r2SCAN meta-GGA gives AlB2O6Sb(001) surface [C2, No. 5] a surface energy γ of 0.93 J m⁻².

r2SCAN meta-GGA predicts that N3NaZr2(10-13) surface [P-3m1, No. 164] has a surface energy γ of 1.27 J m⁻².

r2SCAN+rVV10 predicts that the (001) surface of Sc2Te [Pnma] has a surface energy γ of 1.15 J m⁻².

r2SCAN meta-GGA gives the (100) surface of BaPdSi [P213] (ending in Pd over Ba) a surface energy γ of 0.97 J m⁻².

MEAM (force field) predicts that Co5Cu2(11-20) surface [R-3m, No. 166] (slab thickness = 4.9 Å) has a surface energy γ of 1.90 J m⁻².

r2SCAN meta-GGA gives N2NbO2Ta(11-1) surface [P2_1, No. 4] a surface energy γ of 1.40 J m⁻².

r2SCAN+rVV10 predicts that the (110) surface of HfZn [Pm-3m] has a surface energy γ of 2.20 J m⁻².

HISS predicts that AgAl3Cu4(11-20) surface [P3m1, No. 156] (slab thickness = 6.8 Å) (remark: doubtful: it includes the strain energy of another functional's geometry) has a surface energy γ of 1.10 J m⁻².

HSE03 predicts that Au3CoNi2Sn6(100) surface [C2/m, No. 12] (slab thickness = 6.3 Å) (remark: doubtful: it includes the strain energy of another functional's geometry) has a surface energy γ of 1.13 J m⁻².

r2SCAN meta-GGA gives Ac2NNi(010) surface [Cmcm, No. 63] (without spin polarization) a surface energy γ of 0.52 J m⁻².

r2SCAN+rVV10 gives I2NbTe2(110) surface [C2/m, No. 12] a surface energy γ of 0.21 J m⁻².

r2SCAN meta-GGA predicts that cubic antiperovskite Ba3BiN(100) surface (remark: may be polar) has a surface energy γ of 0.59 J m⁻².

r2SCAN meta-GGA predicts that Cu3O12Ru4(411) surface [Im-3, No. 204] has a surface energy γ of 1.59 J m⁻².

GGA-PBEsol predicts that the (110) surface of AgInHfS3 [Cmcm] (7.0 Å film) has a surface energy γ of 0.52 J m⁻².

r2SCAN meta-GGA predicts that IrMg24N15(40-41) surface [R-3, No. 148] has a surface energy γ of 1.09 J m⁻².

r2SCAN+rVV10 gives Ag2HgS4Sn(001) surface [I-42m, No. 121] (remark: may be polar) a surface energy γ of 0.99 J m⁻².

r2SCAN meta-GGA predicts that Ge2Ru2Tb(001) surface [I4/mmm, No. 139] (half a plane of Tb termination above Ge) has a surface energy γ of 1.27 J m⁻².

MACE-MPA-0 (machine-learned potential) gives CoMn3(100) surface [I4/mmm, No. 139] (slab thickness = 8.7 Å) a surface energy γ of 2.50 J m⁻².

r2SCAN meta-GGA gives the (103) surface of W4Tc [P42/mmc] a surface energy γ of 3.56 J m⁻².

r2SCAN meta-GGA predicts that NiPt2Rh2(103) surface [I4/mmm, No. 139] has a surface energy γ of 2.15 J m⁻².

r2SCAN meta-GGA predicts that the (10-14) surface of Ba2Sr(CO3)3 [P63mc] (remark: may be polar) has a surface energy γ of 0.69 J m⁻².

r2SCAN+rVV10 predicts that the (100) surface of GeVTe6 [C2/m] (ending in 2 Te over 2 Te and Te) has a surface energy γ of 0.18 J m⁻².

r2SCAN meta-GGA gives Al3La5O18Ti3(10-10) surface [P3, No. 143] a surface energy γ of 1.38 J m⁻².

r2SCAN meta-GGA predicts that the (311) surface of C15 ZrFe2 [Fd-3m] has a surface energy γ of 2.39 J m⁻².

PET-MAD-S 1.6 (machine-learned potential) gives CuRh3(11-20) surface [P-6m2, No. 187] (slab thickness = 6.7 Å) a surface energy γ of 2.39 J m⁻².

r2SCAN meta-GGA predicts that O6RhSr2Y(10-1) surface [P2_1/c, No. 14] (O termination above O and O) has a surface energy γ of 1.27 J m⁻².

r2SCAN meta-GGA gives CuInMg2S4(110) surface [I-42m, No. 121] a surface energy γ of 0.61 J m⁻².

r2SCAN+rVV10 gives Cd2GaS2Sb(100) surface [Cmc2_1, No. 36] a surface energy γ of 0.52 J m⁻².

r2SCAN meta-GGA predicts that Nb7Zr(103) surface [P4/mmm, No. 123] has a surface energy γ of 2.17 J m⁻².

r2SCAN meta-GGA predicts that Ge2Pt2Y(100) surface [P4/nmm, No. 129] (Ge2Pt2Y termination above Ge2Pt2Y) has a surface energy γ of 1.08 J m⁻².

r2SCAN+U+rVV10 predicts that Br9K3Mo2(10-10) surface [P6_3/m, No. 176] (half a plane of KBr termination above Br) has a surface energy γ of 0.16 J m⁻².

r2SCAN+rVV10 predicts that Cs2SnTe4Zr(121) surface [P2/c, No. 13] has a surface energy γ of 0.27 J m⁻².